CuH (copper(I) hydride) (P63mc, #186) | r2SCAN | S_vib at 50 K 9.0 J/(mol K) | S_vib at 100 K 21.2 J/(mol K) | S_vib at 200 K 37.0 J/(mol K) | S_vib at 298 K 47.4 J/(mol K) | S_vib at 600 K 70.6 J/(mol K) | S_vib at 1000 K 92.4 J/(mol K)
Na5Sn2 (R-3m) | r2SCAN | S_vib at 50 K 53.2 J/(mol K) | S_vib at 100 K 130.9 J/(mol K) | S_vib at 200 K 237.3 J/(mol K) | S_vib at 298 K 303.8 J/(mol K) | S_vib at 600 K 424.2 J/(mol K) | S_vib at 1000 K 513.1 J/(mol K)
cubic indium(III) nitride (InN) | r2SCAN | S_vib at 50 K 4.2 J/(mol K) | S_vib at 100 K 14.0 J/(mol K) | S_vib at 200 K 31.0 J/(mol K) | S_vib at 298 K 45.0 J/(mol K) | S_vib at 600 K 75.4 J/(mol K) | S_vib at 1000 K 99.8 J/(mol K); vs experimental value: InN (hexagonal, P63mc): standard entropy = 43.5 J/(mol K) (298 K)
ClH2LuO2 (Pnma, #62) | r²SCAN+rVV10 | S_vib at 50 K 9.0 J/(mol K) | S_vib at 100 K 29.4 J/(mol K) | S_vib at 200 K 71.4 J/(mol K) | S_vib at 298 K 106.8 J/(mol K) | S_vib at 600 K 184.2 J/(mol K) | S_vib at 1000 K 248.4 J/(mol K)
Ba2F2S2Zn (P-4m2, #115) | r2SCAN | S_vib at 50 K 23.8 J/(mol K) | S_vib at 100 K 76.3 J/(mol K) | S_vib at 200 K 167.3 J/(mol K) | S_vib at 298 K 230.3 J/(mol K) | S_vib at 600 K 347.9 J/(mol K) | S_vib at 1000 K 436.1 J/(mol K)
GdScO3 (gadolinium scandate) (R-3, #148) | r2SCAN | S_vib at 50 K 7.0 J/(mol K) | S_vib at 100 K 25.0 J/(mol K) | S_vib at 200 K 67.0 J/(mol K) | S_vib at 298 K 103.0 J/(mol K) | S_vib at 600 K 180.5 J/(mol K) | S_vib at 1000 K 241.5 J/(mol K)
vanadium selenide V2Se9 (C2/c, #15) | r²SCAN+rVV10 | S_vib at 50 K 59 J/(mol K) | S_vib at 100 K 152 J/(mol K) | S_vib at 200 K 296 J/(mol K) | S_vib at 298 K 395 J/(mol K) | S_vib at 600 K 580 J/(mol K) | S_vib at 1000 K 718 J/(mol K)
beta-brass (CuZn) (Pm-3m) | r2SCAN | S_vib at 50 K 8.4 J/(mol K) | S_vib at 100 K 26.0 J/(mol K) | S_vib at 200 K 54.0 J/(mol K) | S_vib at 298 K 72.4 J/(mol K) | S_vib at 600 K 106.4 J/(mol K) | S_vib at 1000 K 131.8 J/(mol K)
platinum gold sulfide Pt2AuS4 (P2/m, #10) | r2SCAN | S_vib at 50 K 32.2 J/(mol K) | S_vib at 100 K 75.6 J/(mol K) | S_vib at 200 K 154.0 J/(mol K) | S_vib at 298 K 213.5 J/(mol K) | S_vib at 600 K 327.6 J/(mol K) | S_vib at 1000 K 415.1 J/(mol K)
InAsO4·H2O (P-1) | r2SCAN | S_vib at 50 K 10.8 J/(mol K) | S_vib at 100 K 39.6 J/(mol K) | S_vib at 200 K 99.0 J/(mol K) | S_vib at 298 K 150.3 J/(mol K) | S_vib at 600 K 264.6 J/(mol K) | S_vib at 1000 K 362.7 J/(mol K)
Tb2Pd2Pb (P4/mbm) | r2SCAN | S_vib at 50 K 46.0 J/(mol K) | S_vib at 100 K 110.0 J/(mol K) | S_vib at 200 K 190.0 J/(mol K) | S_vib at 298 K 238.5 J/(mol K) | S_vib at 600 K 324.5 J/(mol K) | S_vib at 1000 K 388.0 J/(mol K)
B2CaS4 (Pbcn, #60) | r2SCAN | S_vib at 50 K 20.3 J/(mol K) | S_vib at 100 K 58.1 J/(mol K) | S_vib at 200 K 123.2 J/(mol K) | S_vib at 298 K 172.2 J/(mol K) | S_vib at 600 K 275.8 J/(mol K) | S_vib at 1000 K 360.5 J/(mol K)
potassium lithium palladium fluoride KLi4Pd3F12 (Im-3, #204) | r2SCAN | S_vib at 50 K 28 J/(mol K) | S_vib at 100 K 112 J/(mol K) | S_vib at 200 K 304 J/(mol K) | S_vib at 298 K 460 J/(mol K) | S_vib at 600 K 778 J/(mol K) | S_vib at 1000 K 1026 J/(mol K)
CrCl2 (chromous chloride) (Pnnm, #58) | r²SCAN+U | S_vib at 50 K 14.7 J/(mol K) | S_vib at 100 K 39.0 J/(mol K) | S_vib at 200 K 77.4 J/(mol K) | S_vib at 298 K 104.1 J/(mol K) | S_vib at 600 K 154.5 J/(mol K) | S_vib at 1000 K 192.3 J/(mol K); vs experimental value: standard entropy = 115.3 J/(mol K) (orthorhombic, 298 K)
niobium cobalt silicide Nb6Co16Si7 (Fm-3m, #225) | r2SCAN | S_vib at 50 K 26 J/(mol K) | S_vib at 100 K 154 J/(mol K) | S_vib at 200 K 455 J/(mol K) | S_vib at 298 K 693 J/(mol K) | S_vib at 600 K 1163 J/(mol K) | S_vib at 1000 K 1525 J/(mol K)
Ca5Pb9MnSi9O33 (P-6) | r²SCAN+U | S_vib at 50 K 177 J/(mol K) | S_vib at 100 K 445 J/(mol K) | S_vib at 200 K 918 J/(mol K) | S_vib at 298 K 1294 J/(mol K) | S_vib at 600 K 2115 J/(mol K) | S_vib at 1000 K 2793 J/(mol K)
silver tin fluoride Ag2SnF7 (C2/c, #15) | r2SCAN | S_vib at 50 K 36 J/(mol K) | S_vib at 100 K 97 J/(mol K) | S_vib at 200 K 205 J/(mol K) | S_vib at 298 K 287 J/(mol K) | S_vib at 600 K 448 J/(mol K) | S_vib at 1000 K 572 J/(mol K)
phenacite-type germanium(IV) nitride (Ge3N4) | r2SCAN | S_vib at 50 K 4.2 J/(mol K) | S_vib at 100 K 21.0 J/(mol K) | S_vib at 200 K 65.1 J/(mol K) | S_vib at 298 K 105.0 J/(mol K) | S_vib at 600 K 199.5 J/(mol K) | S_vib at 1000 K 281.4 J/(mol K); vs experimental value: Ge3N4 (phase not stated): standard entropy = 155 J/(mol K)
indium aluminum oxide InAl11O17 (P63/mmc, #194) | r2SCAN | S_vib at 50 K 26 J/(mol K) | S_vib at 100 K 75 J/(mol K) | S_vib at 200 K 226 J/(mol K) | S_vib at 298 K 386 J/(mol K) | S_vib at 600 K 780 J/(mol K) | S_vib at 1000 K 1122 J/(mol K)
AsO6PdSr (P312, #149) | r2SCAN | S_vib at 50 K 12.6 J/(mol K) | S_vib at 100 K 44.1 J/(mol K) | S_vib at 200 K 112.5 J/(mol K) | S_vib at 298 K 171.9 J/(mol K) | S_vib at 600 K 305.1 J/(mol K) | S_vib at 1000 K 414.0 J/(mol K)
KAs4O6Cl (P6/mmm) | r²SCAN+rVV10 | S_vib at 50 K 44 J/(mol K) | S_vib at 100 K 118 J/(mol K) | S_vib at 200 K 234 J/(mol K) | S_vib at 298 K 322 J/(mol K) | S_vib at 600 K 503 J/(mol K) | S_vib at 1000 K 649 J/(mol K)
Ta5Sb4 (I4/m) | r2SCAN | S_vib at 50 K 36.0 J/(mol K) | S_vib at 100 K 118.8 J/(mol K) | S_vib at 200 K 247.5 J/(mol K) | S_vib at 298 K 332.1 J/(mol K) | S_vib at 600 K 485.1 J/(mol K) | S_vib at 1000 K 599.4 J/(mol K)
SSe2Zn3 (Cc, #9) | r2SCAN | S_vib at 50 K 24.0 J/(mol K) | S_vib at 100 K 70.2 J/(mol K) | S_vib at 200 K 148.2 J/(mol K) | S_vib at 298 K 202.2 J/(mol K) | S_vib at 600 K 303.0 J/(mol K) | S_vib at 1000 K 378.6 J/(mol K)
gadolinium yttrium oxide Gd3Y13O24 (C2, #5) | r2SCAN | S_vib at 50 K 40 J/(mol K) | S_vib at 100 K 180 J/(mol K) | S_vib at 200 K 520 J/(mol K) | S_vib at 298 K 816 J/(mol K) | S_vib at 600 K 1436 J/(mol K) | S_vib at 1000 K 1928 J/(mol K)
Al2As2CaO7 (R32, #155) | r2SCAN | S_vib at 50 K 17 J/(mol K) | S_vib at 100 K 60 J/(mol K) | S_vib at 200 K 149 J/(mol K) | S_vib at 298 K 226 J/(mol K) | S_vib at 600 K 397 J/(mol K) | S_vib at 1000 K 540 J/(mol K)
CsTbS2 (R-3m) | r²SCAN+rVV10 | S_vib at 50 K 23.2 J/(mol K) | S_vib at 100 K 58.8 J/(mol K) | S_vib at 200 K 113.6 J/(mol K) | S_vib at 298 K 150.4 J/(mol K) | S_vib at 600 K 218.0 J/(mol K) | S_vib at 1000 K 268.4 J/(mol K)
C2H3KN8O2 (P-1, #2) | r²SCAN+rVV10 | S_vib at 50 K 22 J/(mol K) | S_vib at 100 K 69 J/(mol K) | S_vib at 200 K 149 J/(mol K) | S_vib at 298 K 213 J/(mol K) | S_vib at 600 K 376 J/(mol K) | S_vib at 1000 K 536 J/(mol K)
C3H4CuN3S (P21/c, #14) | r²SCAN+rVV10 | S_vib at 50 K 14 J/(mol K) | S_vib at 100 K 44 J/(mol K) | S_vib at 200 K 102 J/(mol K) | S_vib at 298 K 150 J/(mol K) | S_vib at 600 K 266 J/(mol K) | S_vib at 1000 K 380 J/(mol K)
strontium copper zirconium selenide Sr2Cu2ZrSe5 (C2/m, #12) | r2SCAN | S_vib at 50 K 59 J/(mol K) | S_vib at 100 K 162 J/(mol K) | S_vib at 200 K 309 J/(mol K) | S_vib at 298 K 403 J/(mol K) | S_vib at 600 K 574 J/(mol K) | S_vib at 1000 K 701 J/(mol K)
calcium indium oxide Ca6InO8 (Fm-3m, #225) | r2SCAN | S_vib at 50 K 10 J/(mol K) | S_vib at 100 K 61 J/(mol K) | S_vib at 200 K 198 J/(mol K) | S_vib at 298 K 314 J/(mol K) | S_vib at 600 K 552 J/(mol K) | S_vib at 1000 K 738 J/(mol K)
ThTa2O7 (C2/m) | r2SCAN | S_vib at 50 K 17 J/(mol K) | S_vib at 100 K 56 J/(mol K) | S_vib at 200 K 136 J/(mol K) | S_vib at 298 K 204 J/(mol K) | S_vib at 600 K 352 J/(mol K) | S_vib at 1000 K 473 J/(mol K)
tantalum gallium nitride Ta10Ga6N (P-31m, #162) | r2SCAN | S_vib at 50 K 51 J/(mol K) | S_vib at 100 K 180 J/(mol K) | S_vib at 200 K 398 J/(mol K) | S_vib at 298 K 549 J/(mol K) | S_vib at 600 K 833 J/(mol K) | S_vib at 1000 K 1047 J/(mol K)